## rhombohedral PbCdS₂ in R3̄m, no. 166
DFT-r2SCAN results
unit cell volume (hexagonal axes): 279.6 Å³
number of formula units Z: 3

## hexagonal Ru₃Ni in P6̄m2, no. 187
PET-OMat-S (machine-learned potential) results
unit cell volume: 52.69 Å³
number of formula units Z: 1
volume per atom: 13.17 Å³

## rhombohedral CaPdCl₆ in R3̄, no. 148
RPBE results
unit cell volume (hexagonal axes, 24 atoms): 626.8 Å³
volume per atom: 26.12 Å³

## W2I3Cl3 in P-62m
r²SCAN+U+rVV10 results
unit cell volume: 270.2 Å³
number of formula units Z: 1

## orthorhombic In₂Ga₂AsSb₃ in Pmm2, no. 25
SevenNet-0 (machine-learned potential) results
unit cell volume: 251.9 Å³
number of formula units Z: 1
volume per atom: 31.48 Å³

## Sc5ZrSn3 in P63/mcm
DFT-r2SCAN results
unit cell volume: 403.6 Å³
number of formula units Z: 2
volume per atom: 22.42 Å³

## trigonal Pt₃SSe₂Te₃ in P3m1, no. 156
rev-vdW-DF2 results
unit cell volume (Z = 1): 200.7 Å³

## NaCo3F8 in P-1
r²SCAN+U results
unit cell volume (12 atoms): 143.6 Å³
volume per atom: 11.97 Å³

## cubic AlB₃Sb₄ in P4̄3m, no. 215
MACE-MPA-0 (machine-learned potential) results
unit cell volume (Z = 1): 167.5 Å³

## BaScO3 in Pm-3m
vdW-DF-cx results
unit cell volume (Z = 1): 72.14 Å³

## orthorhombic TlCdI₃ in Pnma, no. 62
DFT-r2SCAN results
unit cell volume (20 atoms): 752.6 Å³
volume per atom: 37.63 Å³

## half-Heusler TiPdSn in F4̄3m, no. 216
DFT-r2SCAN results
unit cell volume: 235.4 Å³
number of formula units Z: 4
volume per atom: 19.62 Å³